K3Na2LiTeO6 [Cc] by HSE06 -> calculated least direct gap 4.18 eV, calculated band gap with spin-orbit coupling 4.16 eV, calculated least direct gap with spin-orbit coupling 4.18 eV